At the r2SCAN level, Ga6Ge5 (No. 167) shows a Ga 4s PDOS per atom integrated over occupied states of 1.1, a DOS-weighted average of E − EF over occupied Ga 4s states of -6.25 eV, a Ga 4p PDOS per atom integrated over occupied states of 1.8, a DOS-weighted average of E − EF over occupied Ga 4p states of -4.33 eV, a Ge 4s PDOS per atom integrated over occupied states of 1.3 and a DOS-weighted average of E − EF over occupied Ge 4s states of -8.45 eV. At the r2SCAN level, O4Sn3Sr (No. 190) shows a Sn 5s PDOS per atom integrated over occupied states of 1.4, a DOS-weighted average of E − E_VBM over occupied Sn 5s states of -4.69 eV, a Sn 5p PDOS per atom integrated over occupied states of 1.4, a DOS-weighted average of E − E_VBM over occupied Sn 5p states of -3.12 eV, an O 2p PDOS per atom integrated over occupied states of 5.1 and a DOS-weighted average of E − E_VBM over occupied O 2p states of -3.50 eV. At the r2SCAN level, As2CY6 (No. 14) shows an Y 4d PDOS per atom integrated over occupied states of 2.0, a C 2p PDOS per atom integrated over occupied states of 3.4, a DOS-weighted average of E − EF over occupied C 2p states of -2.33 eV, an As 4s PDOS per atom integrated over occupied states of 1.5, a DOS-weighted average of E − EF over occupied As 4s states of -11.36 eV and an As 4p PDOS per atom integrated over occupied states of 3.9. According to r2SCAN+rVV10, Br6CdGeTl2 (No. 146) has a Tl 6s PDOS per atom integrated over occupied states of 2.0, a DOS-weighted average of E − E_VBM over occupied Tl 6s states of -3.97 eV, a Tl 6p PDOS per atom integrated over occupied states of 0.7, a Cd 4d PDOS per atom integrated over occupied states of 10, a DOS-weighted average of E − E_VBM over occupied Cd 4d states of -8.08 eV and a Ge 4s PDOS per atom integrated over occupied states of 1.9.